Computed values

With r2SCAN meta-GGA, we obtain for Mg2Sb (F-43m) a cell volume V (12 atoms) of 313.8 Å³.